ordered MgS0.25Se0.75 (space group Pm-3m, cubic) by r2SCAN → a-axis lattice constant 5.400 angstrom, mass density 3.861 g cm⁻³, mean distance to the closest neighbouring atom 2.700 angstrom, minimum first-shell coordination distance d_min of S 2.700 angstrom, maximum first-shell bond length around sulfur 2.700 angstrom
Ti5C2N3 (space group Immm, orthorhombic), +3% biaxial strain in the (001) plane, other dimensions held by HSE06 → near-Fermi-level density of states (DOS, window half-width ≈ 0.2 eV) 0.287 states/eV per atom, E(ε) − E(0) 37.02 meV/atom, mean biaxial stress (tension positive) 19.38 GPa
MgCaPt2Al2 (space group P-3m1, trigonal) by MACE-MPA-0 (machine-learned potential) → compression modulus 66 GPa
AgVO3 (space group P21/m, monoclinic) by r2SCAN → me* 3.30 mₑ
wurtzite BP by HSE12s → theoretical band gap Eg 1.65 eV; vs observed: BP (adamantine, F-43m): band gap 2.0 eV (300 K)
Cu2ZnIrO6 (space group R3) by HSE06 → theoretical minimum direct band gap 0.67 eV
BaZnOTe (space group P3m1, trigonal) by r2SCAN+rVV10 → mean Bader atomic volume of barium 27.2 Å³, mean Bader atomic volume of zinc 14.8 Å³, mean Bader atomic volume of oxygen 17.0 Å³, mean Bader atomic volume of tellurium 41.8 Å³
SnTe2 (space group Pbca), (010) surface, ending in Te over Sn by r2SCAN+rVV10 → Δz of surface Te (positive away from the slab center) -0.08 angstrom
LaGa3(BO3)4 (space group R32) by HSE06 → theoretical minimum direct band gap 6.67 eV, theoretical Eg^SOC 6.59 eV
Ca2CoHfO6 (space group P21/c, monoclinic) by r2SCAN+U and PBEsol+U → maximum polar LO phonon wavenumber 702 cm⁻¹
C10H6ClNO (space group P21/c) by r2SCAN+rVV10 shifted to the HSE06 gap → long-wavelength refractive index 1.97, high-frequency dielectric constant ε∞ 3.86, refractive index n (λ = 589 nm) 2.08, optical birefringence (λ → ∞) 0.610, birefringence at 589 nm 0.759, Abbe number Vd 10
YbAgBi (space group P63mc, hexagonal) by r2SCAN + spin-orbit coupling (remark: The undoped crystal's own electrons and holes change the coefficient by 10 μV/K or more up to 10²¹ per cm³ at 300 K, up to 10²¹ at 600 K and up to 10²¹ at 900 K, and the second set's often at heavier doping and lower temperature too. Those values, of which some even have their sign reversed, hang on the overlap, and on giving electrons and holes the same relaxation time. r2SCAN can close a real gap) → undoped Seebeck coefficient at 300 K -58 uV/K, undoped Seebeck coefficient at 600 K -77 uV/K, undoped Seebeck coefficient at 900 K -83 uV/K
C11H10N2O4 (space group P-1, triclinic) by r2SCAN+rVV10 → stiffness coefficient c24 3.9 GPa, stiffness coefficient c25 -1.4 GPa, stiffness coefficient c26 -11.2 GPa, stiffness coefficient c34 2.0 GPa, stiffness coefficient c35 2.5 GPa, stiffness coefficient c36 2.6 GPa
Co2FeF6 (space group P42/mnm, tetragonal) by r2SCAN+U → G-modulus 33.8 GPa, Young's modulus of elasticity 92.3 GPa, Poisson's ratio 0.37, mass density 4.48 g cm⁻³, K 113 GPa, Ranganathan–Ostoja-Starzewski anisotropy index 3.6
NbS (space group P-6m2), -0.75% uniaxial strain along [1-100] by PBEsol+DMFT → largest screened d-shell local moment in the paramagnetic phase 0.116 μB, largest unscreened (instantaneous) d-shell local moment 1.718 μB, m*/m_band 1.116
ordered SrCu2Ge1.5Si0.5 (space group P-4m2, tetragonal) by r2SCAN → bandwidth of hyperbolic dispersion 0.00 eV, average interband ε₂ between 800 and 2500 nm 24
Ta5Mn4Ni (space group P4/mmm) by MACE-MPA-0 (machine-learned potential) → lowest zone-centre optic mode frequency (negative when imaginary) 49.18 cm⁻¹
Mg3MnNi2 (space group Fd-3m, cubic) by r2SCAN → size of the Mn NMR quadrupolar coupling CQ 32.6 MHz, highest Mn NQR frequency 9.78 MHz
Ta2TiIr (space group Fm-3m) by PET-MAD-S 1.6 (machine-learned potential) → lowest zone-centre optic mode frequency (negative when imaginary) 126.0 cm⁻¹
In4BAs4Sb (space group R3m, rhombohedral) by r2SCAN+D4 → E_form -0.03 eV/atom
CaIn2Te4 (space group I422, tetragonal), at 300 K by r2SCAN+rVV10 → phonon frequency below which 50% of the heat is carried for a grain size of 100 nm 38 cm⁻¹, phonon frequency below which 90% of the heat is carried for a grain size of 100 nm 165 cm⁻¹
Ru2W2CN (space group I-4m2, tetragonal) by WC (remark: doubtful: it includes the strain energy of another functional's geometry) → E_form 0.10 eV/atom
Ti3CrAl2 (space group Cmmm, orthorhombic) by r2SCAN → E_form -0.29 eV/atom
CaIrZn2 (space group Cmcm, orthorhombic) by r2SCAN → Im ε_inter at ħω = 3 eV 8.6, Im ε_inter at ħω = 5 eV 3.7